We ran r²SCAN with HSE06 band edges on a missing Zn atom (V$_{\mathrm{Zn}}$) in Zn$_4$P$_6$ON$_{12}$ [I$\bar{4}$3m, No. 217] and found that its 0–0 transition energy for electron capture starting from charge state -1 is 3.12 eV, its structural relaxation energy after a defect of charge -1 captures an electron is 0.80 eV, its mean phonon energy E$_{ph}$ for capture of an electron by the -1 charge state is 98 meV, its Huang–Rhys factor (lower bound) for electron capture in the -1 charge state is 8.2, its classical barrier for nonradiative electron capture in the -1 charge state is 1.67 eV and its PL peak position for radiative electron capture by the -1 charge state is 2.31 eV.

We ran r²SCAN+rVV10 with HSE06 band edges on a missing Hg atom (V$_{\mathrm{Hg}}$) in ordered Mg$_{0.5}$Hg$_{0.5}$SnP$_2$ [I$\bar{4}$, No. 82] (remark: further charges may be stable) and found that its 0–0 transition energy for electron capture starting from charge state +1 is 0.74 eV, its structural relaxation energy after a defect of charge +1 captures an electron is 0.31 eV, its mean phonon energy E$_{ph}$ for capture of an electron by the +1 charge state is 21 meV, its Huang–Rhys factor (lower bound) for electron capture in the +1 charge state is 15.1, its classical barrier for nonradiative electron capture in the +1 charge state is 0.14 eV and its PL peak position for radiative electron capture by the +1 charge state is 0.42 eV.